ScVAu4 (P4/mmm) | r2SCAN (remark: other calculations of this phase find no net moment) | net magnetic moment per f.u. 2.01 μ_B
perovskite DyCoO3 | r²SCAN+U (remark: 4f moments left out) | net magnetic moment per f.u. 0.00 μ_B
AlSeF7 (P-1) | rev-vdW-DF2 | net magnetic moment per f.u. 0.00 μ_B
CeRhSb (P63mc) | r2SCAN | net magnetic moment per f.u. 0.00 μ_B
tetragonal YCr2CoC (P4/mmm) | r2SCAN (remark: doubtful: the cell isn't fully relaxed; another spin order may be lower) | net magnetic moment per f.u. 6.24 μ_B
tetragonal Ba2VO4 (I4/mmm) | r2SCAN | net magnetic moment per f.u. 0.00 μ_B
monoclinic MgCdVO4 (Cm) | HSE06 (remark: another spin order may be lower) | net magnetic moment per f.u. 1.00 μ_B
orthorhombic Y2In3N5 (Cmc21) | r2SCAN | net magnetic moment per f.u. 0.00 μ_B
Cs4KAuSn4 (I-4) | r2SCAN | net magnetic moment per f.u. 0.00 μ_B
hexagonal Gd2ZnSi3 (P63/mmc) | r2SCAN | net magnetic moment per f.u. 0.00 μ_B
tetragonal Ta2WFe (P4/mmm) | HSE06 | net magnetic moment per f.u. 1.13 μ_B
orthorhombic Re5Fe (Cmmm) | LDA (remark: another spin order may be lower) | net magnetic moment per f.u. 0.96 μ_B
tetragonal LaZrPt (P4/nmm) | r2SCAN | net magnetic moment per f.u. 0.00 μ_B
tetragonal Ta4NiBeH2 (I422) | r2SCAN | net magnetic moment per f.u. 0.00 μ_B
hexagonal BaLi9Co2 (P6/mmm) | PBEsol (remark: another spin order may be lower) | net magnetic moment per f.u. 2.48 μ_B
orthorhombic LaScSnO5 (Pnma) | r²SCAN+rVV10 | net magnetic moment per f.u. 0.00 μ_B
tetragonal Cs4Ge9 (I4mm) | r2SCAN | net magnetic moment per f.u. 0.00 μ_B
orthorhombic CoPd5 (Cmmm) | PBEsol | net magnetic moment per f.u. 3.74 μ_B
Li6BeSi2 (R-3m) | PBE | net magnetic moment per f.u. 0.00 μ_B
cubic CsSnI3 (Pm-3m) | r²SCAN+rVV10 | net magnetic moment per f.u. 0.00 μ_B
orthorhombic K2V2O5 (Fdd2) | r2SCAN | net magnetic moment per f.u. 2.00 μ_B
orthorhombic U3GeSi4 (Amm2) | r2SCAN | net magnetic moment per f.u. 0.00 μ_B
Y2SI (R-3m) | r2SCAN | net magnetic moment per f.u. 0.00 μ_B
tetragonal CrPd5Te (P4/mmm) | r2SCAN | net magnetic moment per f.u. 0.00 μ_B
orthorhombic BaSbTe3 (P212121) | HSE06 | net magnetic moment per f.u. 0.00 μ_B
tetragonal BaPt2B2C (I4/mmm) | r2SCAN | net magnetic moment per f.u. 0.00 μ_B
rhombohedral Bi6TeO12 (R-3) | r²SCAN+rVV10 | net magnetic moment per f.u. 0.00 μ_B
beta-HgCrO4 | r²SCAN+rVV10 | net magnetic moment per f.u. 0.00 μ_B
enargite-type Cu3SbS4 | r2SCAN | net magnetic moment per f.u. 0.00 μ_B
hexagonal MoRh8 (P-6m2) | r2SCAN | net magnetic moment per f.u. 0.00 μ_B
TaGeSi (P3212) | r2SCAN | net magnetic moment per f.u. 0.00 μ_B
pyrochlore Er2Sn2O7 | HSE06 (remark: 4f moments left out) | net magnetic moment per f.u. 0.00 μ_B